r2SCAN meta-GGA gives triclinic Ag3Mn(NO3)F6 (No. 1) (remark: the magnetic order is undecided) a magnetic moment of 0.2 μ_B/atom.